| Crystal | Symmetry | Functional | Remark | Result |
|---|---|---|---|---|
| cubic CrMnRuSn | F-43m | r²SCAN | - | net magnetic moment μ 0.27 μ_B/atom |
| triclinic Ga(SO<sub>4</sub>)F | P-1 | HSE06 | - | computed min. direct gap 6.57 eV; computed energy gap including spin-orbit interaction 6.57 eV |
| hexagonal Ba<sub>3</sub>V<sub>2</sub>O<sub>3</sub>S<sub>4</sub> | P6<sub>3</sub> | r²SCAN | - | specific heat (300 K) 0.382 J/g·K |
| orthorhombic VPd<sub>4</sub>Au | Pmmm | r²SCAN | metallic, and in good metals electrons carry most of the heat | bulk/shear modulus ratio 2.78; longitudinal elastic wave velocity (v<sub>l</sub>) 4.62 km/s; transverse sound velocity 2.28 km/s; Debye velocity 2.56 km/s; θ<sub>Debye</sub> 308 K; κ<sub>min</sub> 0.84 W m-1 K-1 |
| monoclinic Sn<sub>4</sub>TeSe<sub>3</sub> | Pm | r2SCAN+rVV10 shifted to the HSE06 gap | - | refractive index n for 589 nm light polarised at 11° to the c axis 4.78; refractive index for 589 nm light polarised parallel to the b-axis 5.46; refractive index at 589 nm in a direction 10° from the a axis 5.55 |
| triclinic NaClO<sub>4</sub>·2H<sub>2</sub>O | P-1 | r2SCAN+rVV10 | - | V<sub>zz</sub> at the Na nucleus -0.53 ×10²¹ V/m²; Na-site field-gradient asymmetry parameter 0.82; magnitude of e²qQ/h at the Na site 1.34 MHz; highest Na NQR frequency 0.739 MHz; V<sub>zz</sub> at the Cl nucleus 0.62 ×10²¹ V/m²; Cl-site field-gradient asymmetry parameter 0.76 |
| monoclinic Pu<sub>4</sub>PI<sub>5</sub> | C2/m | r2SCAN+U | - | N(E<sub>F</sub>) 0.87 per eV per atom |
| trigonal Ni<sub>2</sub>In<sub>3</sub> (0001) on top of rhombohedral Sb<sub>2</sub>Te<sub>3</sub> (0001) | - | r2SCAN+rVV10 | this method failed a lab check: work of separation | work of separation per unit area 0.50 J m-2 |